First-principles data

Fe₁₂O₁₃ (P1) / r2SCAN+U / calculated band gap: 1.38 eV
Nb₃V₃Fe₂ (Fmmm), Fmmm ordered phase, 50% dissimilar pairs / SCAN+rVV10 (remark: doubtful: it includes the strain energy of another functional's geometry) / energy of formation: 0.05 eV per atom